1. alpha-TiCl3: WC magnetic moment 1.0 μB per formula unit
2. ScMnBe in P4122: r2SCAN meta-GGA total magnetic moment per formula unit 0.00 μB
3. SrBeUN3 in P21/m: r2SCAN meta-GGA net moment 0.00 μB/formula unit
4. RbAlO2 in Pbca: r2SCAN meta-GGA magnetic moment 0.00 μB/formula unit
5. Zr3B2P8O24F10 in P-1: r2SCAN+rVV10 net magnetic moment 0.00 μB/formula unit
6. Ba8HfTi7O24 in I4mm: r2SCAN+rVV10 magnetic moment 0.00 μB/formula unit
7. Ga3AlSe4 in P3m1: vdW-DF-cx net magnetic moment 0.00 μB/formula unit
8. Sc3MnRu2 in P4/mmm: r2SCAN meta-GGA (remark: other calculations of this phase find no net moment) total magnetic moment per formula unit 3.34 μB